CsK2UF6 (R3) was studied in r²SCAN+U, where its other spins edge below the valence band top equals 5.73 eV and its other spins edge above the conduction band bottom equals 0.04 eV.